At the r²SCAN level, Au2Ti3N2 (space group R-3m) shows a cell volume V (hexagonal axes, Z = 3) of 270.1 Å³ and a volume per atom of 12.86 Å³.
According to GGA-PBEsol, CoTa5 (space group Cmmm) has a cell volume V of 196.8 Å³ and a number of atoms in the cell of 12.
At the r²SCAN level, SnNi2NaTe2 (space group P6_3/mmc) shows a cell volume V of 259.7 Å³ and a number of atoms in the cell of 12.
According to r²SCAN, Sc5TeS5 (space group C2/m) has a cell volume V (22 atoms) of 455.4 Å³.
According to r²SCAN, NiCrLa2O6 (space group Fm-3m) has a cell volume V of 459.1 Å³ and a number of formula units Z of 4.
According to PET-OMat-S (machine-learned potential), PbBiK (space group Imma) has a cell volume V (Z = 4) of 443.7 Å³ and a volume per atom of 36.97 Å³.
According to MACE-MPA-0+D3(BJ) (machine-learned potential), AlInS3 (space group Cm) has a cell volume V of 201.6 Å³, a number of atoms in the cell of 10 and a volume per atom of 20.16 Å³.
According to GGA-PBEsol, Rb4HCl3 (space group Imma) has a cell volume V (32 atoms) of 1064 Å³.
According to rev-vdW-DF2, gallium(III) arsenide (space group P6_3/mmc) has a cell volume V (4 atoms) of 108.4 Å³.
At the GGA-PBEsol level, Cu2GaAlO4 (space group P-3m1) shows a cell volume V of 84.79 Å³ and a number of formula units Z of 1.
At the LDA level, Mg2Na2AsSb (space group P4mm) shows a cell volume V of 143.7 Å³ and a number of atoms in the cell of 6.
According to SevenNet-0+D3(BJ) (machine-learned potential), Sn2S3Se (space group Pmc21) has a cell volume V of 278.0 Å³, a number of atoms in the cell of 12 and a volume per atom of 23.17 Å³.